DFT results

1. LiAgAl2Te2Se2 (space group C2): r2SCAN+rVV10 energy relative to the composition-weighted average of LiAgAl2Se4 and LiAgAl2Te4 in their I-42m forms 6.570 meV per atom